First-principles data

* Ra3Mo2O6N2 (R-3m): DFT-r2SCAN unit cell volume (hexagonal axes) 708.2 Å³, number of formula units Z 3
* orthorhombic BaCl2 (Pnma): DFT-r2SCAN cell volume V (Z = 4) 355.8 Å³, volume per atom 29.65 Å³
* Ga2AlAs3 (I-4m2, tetragonal): BEEF-vdW cell volume V (12 atoms) 287.7 Å³
* Sc4ZnGa (I422, tetragonal): DFT-r2SCAN unit cell volume (12 atoms) 259.3 Å³, volume per atom 21.61 Å³
* K3AgH4 (Imm2, orthorhombic): DFT-PBEsol unit cell volume (Z = 2) 305.1 Å³
* Ag2TlAsS4 (I222, orthorhombic): DFT-PBEsol cell volume (16 atoms) 362.3 Å³, volume per atom 22.64 Å³
* K2Li2SSe (P4mm, tetragonal): DFT-PBEsol unit cell volume 133.9 Å³, number of formula units Z 1
* Zr2CoCuSn2 (I-42d, tetragonal): DFT-r2SCAN unit cell volume 464.4 Å³, number of atoms in the cell 24